Crystal & Symmetry & Case & Functional & Remark & Result \\
\hline
Pd3SrO6 & Cmmm & - & r2SCAN & - & interband imaginary permittivity ε″ at 3 eV 12; interband imaginary permittivity ε″ at 5 eV 5.8 \\
ordered GeSe0.5Te0.5 & - & sheet, uniaxial ε = +3% along the shortest lattice translation & MS0 & - & ionization energy 4.4 eV \\
BaMnAs2O8 & C2/m & T = 300 K & r²SCAN+U & - & κL 2.5 W/mK; kL (no isotope scattering) 2.5 W/mK; lattice thermal conductivity at a grain size of 100 nm 2.1 W/mK; thermal diffusivity of the lattice 1.1 mm²/s; constant-volume heat capacity 2.15 MJ/(m³ K); anharmonic phonon line width in % of frequency (heat-capacity-weighted average) 3.3 \\
(0001)-oriented ZnNiGd surface & P-62m & Gd3Ni termination above Ni2Zn3 & r2SCAN & - & work function Φ 3.2 eV \\
B1 PbSe & - & hydrogen interstitial defect (H_i), Δμ at the growth limit of lowest defect ΔHf & r²SCAN+rVV10 with HSE06 band edges & - & formation energy (EF = Eg/2) 1.68 eV \\
Zn4Mg6Sr & P-6m2 & substitutional lead impurity at the magnesium site (Pb_Mg) (12-fold site), 1 out of 18 & r2SCAN & - & a-axis length 7.770 Å; c lattice constant 4.508 Å; avg. dopant–NN distance (12 neighbors) 3.176 Å; per-atom volume change ΔV/V0 0.907 % \\
Ag4Mg8Ba & I4/mmm & - & r2SCAN & - & average Ba Bader charge 1.00 e; average Mg Bader charge 1.04 e; average Ag Bader charge -2.32 e \\
NbS2/ML SnO junction & - & - & r²SCAN+rVV10 & - & unrelaxed W_sep 0.279 J m-2; interfacial spacing 3.32 Å; contact work function 6.30 eV; change in vacuum level upon adsorption of the 2D material -0.925 eV \\
Ta2V3Ir & P63/mmc & - & r2SCAN & - & mean imaginary part of the interband dielectric function from 800 to 2500 nm 46 \\
NH4EuS2O8 & P21/c & - & r²SCAN+rVV10 & - & in-plane effective electron mass m*e,∥ 49 m0; electron density-of-states effective mass 20 m0; effective density of states for electrons at T = 300 K 2.2e+21 per cm³; energy of the next same-spin conduction band above the lowest conduction band 0.00 eV; separation between Ec↑ and Ec↓ 3.94 eV; valence-band hole effective mass 16 m0 \\
Fe4MnBi5O15 & P1 & - & r²SCAN+U & - & energy above the convex hull 16 meV per atom; crystal density 8.28 g/cm³; spin-orbit-corrected formation energy per atom -1.462 eV/atom \\
ZnCoPF & Cmc21 & - & r²SCAN+rVV10 & the magnetic order is undecided & net magnetization 0.0 Bohr magnetons per atom \\
Zn6LaCa2 & P6/mmm & - & r2SCAN & - & Bader volume averaged over Ca sites 14.8 Å3; Bader volume averaged over La sites 24.0 Å3; Bader volume averaged over Zn sites 24.3 Å3 \\
Rb5KBi2 & P-6m2 & - & r²SCAN+rVV10 & - & average Rb Bader charge 0.66 e; average K Bader charge 0.69 e; average Bi Bader charge -2.00 e \\
V2HfBa3O9 & C2 & T = 600 K & r²SCAN+U & - & cubic anharmonic force as a percentage of the harmonic force at classical thermal displacements 20; percentage of the inverse lifetime of heat-carrying phonons due to four-phonon collisions 6; Wigner coherence term as a percentage of total κL 25 \\
Pt3NiB2 & C2/m & - & r2SCAN & - & EFG tensor eigenvalue Vzz for Ni -3.29 ×10²¹ V/m²; Ni quadrupolar asymmetry parameter ηQ 0.05; size of the Ni NMR quadrupolar coupling CQ 12.9 MHz; highest NQR transition frequency for Ni 6.45 MHz \\
PdCuAsO6 & P-31c & - & r2SCAN & - & volume per atom 10 Å³ per atom \\
Sb2O3F3 & Amm2 & - & r²SCAN+rVV10 & - & shear modulus of elasticity 27 GPa; Young's modulus 72 GPa \\
GaIn6Mg12 & R-3 & - & r2SCAN & - & occupation n_4p per Ga atom 2.6; DOS-weighted average of E − EF over occupied Ga 4p states -3.68 eV \\
AuAgCs2Cl5F & Fmm2 & - & PET-MAD-S 1.6+D3(BJ) (machine-learned potential) & - & volume per atom 27 Å³ per atom \\
Pt2VS6 & P-3m1 & - & EV93 & - & D(E) averaged from about 0.4 eV below to about 0.4 eV above EF 0.322 states/eV per atom; spin polarisation near the Fermi level 71.90 %; maximum local spin moment 1.262 μB \\
ordered CdS0.25Se0.75 & R3m & - & Stillinger-Weber (force field) & without LO-TO splitting & highest-frequency Γ mode without LO–TO splitting 359 cm⁻¹ \\
Ga2Zn4Ba3 & C2/m & - & r2SCAN & - & interband imaginary permittivity ε″ at 0.5 eV 76; interband imaginary permittivity ε″ at 0.75 eV 38; interband imaginary permittivity ε″ at 1 eV 30; interband imaginary permittivity ε″ at 1.25 eV 25; interband imaginary permittivity ε″ at 1.5 eV 17; interband imaginary permittivity ε″ at 2 eV 7.5 \\
SrCaCuGe3 & Fmmm & - & r2SCAN & - & EFG tensor eigenvalue Vzz for Sr 0.33 ×10²¹ V/m²; Sr quadrupolar asymmetry parameter ηQ 0.92; size of the Sr NMR quadrupolar coupling CQ 2.40 MHz; highest NQR transition frequency for Sr 0.371 MHz; EFG tensor eigenvalue Vzz for Ca -0.34 ×10²¹ V/m²; Ca quadrupolar asymmetry parameter ηQ 0.53 \\